According to DFT-HSE06, the (100) surface of BiSbS3 in Pnma (ending in S over Sb, from the bulk band edges) has an E<sub>vac</sub> − E<sub>CBM</sub> of 4.26 eV.
According to r²SCAN+U, the (110) surface of KNiPO4·H2O in Pmn21 (ending in H (out of KH) over O, H, O, K (out of KH) and Ni, from the bulk band edges) has an E<sub>vac</sub> − E<sub>CBM</sub> of 1.75 eV.
According to DFT-HSE06, the Au<sub>2</sub>Sb<sub>3</sub>Xe<sub>2</sub>F<sub>19</sub>(11-1) surface in P-1 (F termination above F and F, from the bulk band edges) has an E<sub>vac</sub> − E<sub>CBM</sub> of 7.31 eV.
According to r²SCAN+rVV10, the (110) surface of HgZn3Te4 in Pmn21 (ending in ZnTe over Te, from the bulk band edges) has an E<sub>vac</sub> − E<sub>CBM</sub> of 4.02 eV.